Computed values

rVV10 gives AgAs2F12 (P-1) a unit cell volume of 201.6 Å³ and a number of atoms in the cell of 15.